First-principles data

Within r2SCAN, Mg2FeIr5B2 (P4/mbm) is found to have an energy above hull (E_hull) of 0.0 meV per atom, a cohesive energy of 6.10 eV per atom, a total DOS at the Fermi energy of 0.27 per eV per atom, a bare electronic specific heat coefficient γ of 6.5 mJ/(mol K²), a ρ of 14.07 g/cm³ and a DFT+SOC formation energy of -0.475 eV per atom.
Within r2SCAN, LaCo6Ge6 (P6/mmm) is found to have an energy above hull (E_hull) of 157 meV per atom, a cohesive energy of 4.39 eV per atom, a total DOS at the Fermi energy of 0.23 per eV per atom, a bare electronic specific heat coefficient γ of 7.0 mJ/(mol K²) and a ρ of 8.48 g/cm³.
Within r2SCAN, Hf3Zr3CoGa2 (P-62m) is found to have an energy above hull (E_hull) of 62 meV per atom, a cohesive energy of 5.55 eV per atom, a total DOS at the Fermi energy of 0.92 per eV per atom, a bare electronic specific heat coefficient γ of 19.53 mJ/(mol K²), a ρ of 9.58 g/cm³ and a DFT+SOC formation energy of -0.376 eV per atom.
Within r2SCAN, Sc2InSn (P4/mmm) is found to have an energy above hull (E_hull) of 61 meV per atom, a cohesive energy of 4.01 eV per atom, a total DOS at the Fermi energy of 0.59 per eV per atom, a bare electronic specific heat coefficient γ of 5.56 mJ/(mol K²), a ρ of 6.00 g/cm³ and a DFT+SOC formation energy of -0.582 eV per atom.